compound  space group  method  result
Li3AlSe3  P222_1  r²SCAN+rVV10  conventional cell volume (28 atoms) 578.5 Å³; volume per atom 20.66 Å³
Ba3AlO4F  I4/mcm  vdW-DF3-opt2  volume of the conventional unit cell 596.2 Å³; number of atoms in the cell 36; volume per atom 16.56 Å³
Ca2LaZn2  P4/mbm  r2SCAN  volume of the unit cell (10 atoms) 287.8 Å³
Rb2PbCd2S4  C2/m  HSE06  unit cell volume (18 atoms) 521.4 Å³
Co3Ni2Cu  P-3m1  EAM (force field)  unit-cell volume 67.05 Å³; number of atoms in the cell 6
Hg3SeTe2  I-4m2  PET-OMAD-S+D3(BJ) (machine-learned potential)  unit-cell volume (12 atoms) 377.7 Å³
MnF5  P2_1  r²SCAN+U+rVV10  cell volume V (24 atoms) 293.5 Å³
Ta3NbSn2O12  P1  HSE06  conventional cell volume (18 atoms) 233.9 Å³
Bi8GaIr7O32  P1  r²SCANh  unit cell volume 600.0 Å³; number of formula units Z 1
Sr2TeH2  I4/mmm  r2SCAN  unit cell volume (10 atoms) 226.5 Å³
In4GaAlN6  Cm  PBEsol  cell volume 333.0 Å³; number of formula units Z 2; volume per atom 13.88 Å³
TiWMoAl  F-43m  PBE  unit-cell volume (Z = 4) 251.9 Å³; volume per atom 15.74 Å³
W4(N2)(N3H)(N3)22  P1  HSE06+D3  cell volume V 1166 Å³; number of atoms in the cell 76; volume per atom 15.34 Å³
ZnSbCl7  R3m  r²SCAN+rVV10  unit cell volume (hexagonal axes) 769.5 Å³; number of formula units Z 3
V3MnOs2Be2  C2  r2SCAN  conventional cell volume (16 atoms) 192.5 Å³
BiU2N2  I4/mmm  r²SCAN+rVV10  unit cell volume 191.7 Å³; number of atoms in the cell 10; volume per atom 19.17 Å³